PET-OMat-S (machine-learned potential) gives K5AuCl4 [C2/m] a volume of the conventional unit cell (Z = 2) of 678.8 Å³. r²SCAN gives In9B [#2] a volume of the conventional unit cell of 1993 Å³ and a number of atoms in the cell of 80. LDA gives Zn7Cu [#69] (remark: doubtful: it relaxed to a cell whose proportions differ from the given one's by over 8%) a volume of the conventional unit cell (32 atoms) of 399.6 Å³. r²SCAN gives Ba7SrRu16O48 [#162] a volume of the conventional unit cell of 1065 Å³ and a number of formula units Z of 1. GGA-PBEsol gives AgAlHfSe4 [#82] a volume of the conventional unit cell (Z = 2) of 372.1 Å³. r2SCAN+U+rVV10 gives MnBr4 [C2/c] a volume of the conventional unit cell of 547.8 Å³ and a number of atoms in the cell of 20. r2SCAN+D3(BJ) gives CH3F [#14] a volume of the conventional unit cell (20 atoms) of 173.4 Å³. r²SCAN predicts that Fe15RuP64 [#5] has a volume of the conventional unit cell of 2269 Å³, a number of atoms in the cell of 160 and a volume per atom of 14.18 Å³. MACE-MPA-0 (machine-learned potential) predicts that MnRhCoGa [#216] has a volume of the conventional unit cell (16 atoms) of 209.1 Å³ and a volume per atom of 13.07 Å³. r²SCAN predicts that CoNi2Si [Fm-3m] (remark: doubtful) has a volume of the conventional unit cell of 170.5 Å³ and a number of atoms in the cell of 16. GGA-PBEsol gives ScAg2Sb [#123] a volume of the conventional unit cell of 77.66 Å³ and a number of formula units Z of 1. r²SCAN gives β-cristobalite SiO2 [#122] a volume of the conventional unit cell (Z = 4) of 180.3 Å³. GGA-PBEsol gives CdHgZn2Te4 [#8] a volume of the conventional unit cell of 494.8 Å³ and a number of formula units Z of 2. r²SCAN predicts that thiospinel CuCr2S4 has a volume of the conventional unit cell of 951.4 Å³, a number of formula units Z of 8 and a volume per atom of 16.99 Å³. r²SCAN predicts that SiB3 [Imma] has a volume of the conventional unit cell (Z = 16) of 650.9 Å³. HSE predicts that Nb2WMo [#123] has a volume of the conventional unit cell of 66.11 Å³ and a number of atoms in the cell of 4. SevenNet-0 (machine-learned potential) predicts that Ta4IrCd3 [#47] (remark: doubtful: it relaxed to a cell whose proportions differ from the given one's by over 8%) has a volume of the conventional unit cell (Z = 1) of 145.6 Å³. optPBE-vdW predicts that BaSn [#194] has a volume of the conventional unit cell (Z = 2) of 176.4 Å³ and a volume per atom of 44.09 Å³. GGA-PBEsol gives SrMg2Hg2 [I4/mmm] a volume of the conventional unit cell (Z = 2) of 257.9 Å³. MACE-MPA-0+D3(BJ) (machine-learned potential) gives NaO [#189] a volume of the conventional unit cell (12 atoms) of 152.9 Å³. PET-OMat-S (machine-learned potential) gives B1 MgTe a volume of the conventional unit cell of 213.0 Å³ and a number of formula units Z of 4. r2SCAN+rVV10 predicts that anti-CdCl2-type Cs2O [#166] has a volume of the conventional unit cell (hexagonal axes, 9 atoms) of 287.2 Å³. PET-OMAD-S (machine-learned potential) predicts that Ca3Mg4Ag2La3 [Imm2] has a volume of the conventional unit cell of 682.9 Å³, a number of atoms in the cell of 24 and a volume per atom of 28.46 Å³. r2SCAN+rVV10 predicts that GaAl2MoTe6 [#1] has a volume of the conventional unit cell (Z = 8) of 2430 Å³ and a volume per atom of 30.37 Å³. r2SCAN+rVV10 predicts that Hg3HfSe2Cl6 [#164] has a volume of the conventional unit cell (12 atoms) of 340.7 Å³. r2SCAN+rVV10 gives Cs3NbPoS3 [R3m] a volume of the conventional unit cell (hexagonal axes) of 949.9 Å³ and a number of atoms in the cell of 24. PET-OMat-S (machine-learned potential) gives NbPt [#123] a volume of the conventional unit cell of 33.00 Å³ and a number of formula units Z of 1. GGA-PBE gives MgPr4Ni [#216] a volume of the conventional unit cell (96 atoms) of 2830 Å³ and a volume per atom of 29.48 Å³. r2SCAN+rVV10 predicts that HfW3Cl10 [#12] has a volume of the conventional unit cell (56 atoms) of 1570 Å³. r²SCAN gives NbZnB4 [#71] a volume of the conventional unit cell (Z = 2) of 110.9 Å³. r2SCAN+U+rVV10 gives 1T-CrSe2 a volume of the conventional unit cell (Z = 1) of 61.59 Å³. r²SCAN predicts that WPt [Pmma] has a volume of the conventional unit cell of 61.00 Å³ and a number of atoms in the cell of 4.